We ran r²SCAN+rVV10 on ZnSi2Te (space group R3m) and found that its formation energy from the elements is -0.1 eV atom⁻¹.
When Pt8Cu3B2 (space group C2/m, No. 12) is calculated with r2SCAN, the formation energy from the elements is -0.1 eV atom⁻¹.